[r²SCAN] CuKO4P [P21, No. 4]: formation energy = -2.00 eV per atom
[r²SCAN] PdTaV [P4/nmm, No. 129]: quadrupole coupling size (V) = 1.72 MHz, highest NQR line (V) = 0.368 MHz, field gradient Vzz (Pd) = -9.67 ×10²¹ V/m², field gradient's asymmetry (Pd) = 0.00, quadrupole coupling size (Pd) = 154 MHz, highest NQR line (Pd) = 46.3 MHz
[HSE06] Ge6Ru7Sc4 [Im-3m, No. 229]: density of states within about 0.4 eV of the Fermi level = 0.543 states/eV per atom
[r²SCAN] Al2Cu2HfPd2Ti [P-4m2, No. 115]: density of states within about 0.2 eV of the Fermi level = 0.435 states/eV per atom
[BEEF-vdW] Br3In [C2/m, No. 12], 2D sheet, 1 layer: cleavage energy = 0.15 J/m²
[PET-OMat-S (machine-learned potential)] GaIn3Se2Y4 [Pm, No. 6], +0.8% uniaxial strain along [010]: lowest optical phonon at the zone centre (negative if imaginary) = 59.43 cm⁻¹
[r²SCAN] Mn2Co4SiAs [P21/m], (100) surface: surface energy = 1.26 J/m²
[r²SCAN] Mg7InSn2 [I4/mmm]: field gradient Vzz (In) = -5.34 ×10²¹ V/m², field gradient's asymmetry (In) = 0.00, quadrupole coupling size (In) = 99.7 MHz, highest NQR line (In) = 16.6 MHz, field gradient Vzz (Sn) = 5.19 ×10²¹ V/m², field gradient's asymmetry (Sn) = 0.00